Computed values

[r2SCAN with HSE06 band edges] 6H-SiC(000-1) contacted by YZn3 (remark: this method failed its lab check): electron barrier height = 1.85 eV, hole barrier height = 1.06 eV
[r2SCAN+rVV10 with HSE06 band edges] Pnma ZrGe(010) deposited on I41/amd TiO2(101) (remark: this method failed a lab check: a barrier's change between two metals on one substrate): electron barrier height = 0.16 eV, hole barrier height = 3.43 eV
[r2SCAN with HSE06 band edges] Si(110) contacted by La3Sn7 (remark: this method failed its lab check): electron barrier height = 0.62 eV, hole barrier height = 0.50 eV
[r2SCAN+rVV10 with HSE06 band edges] Fm-3m Au(110) on R-3m CaGa2As2(11-20) (remark: this method failed a lab check: a barrier's change between two metals on one substrate): electron barrier height = 0.772 eV, hole barrier height = -0.369 eV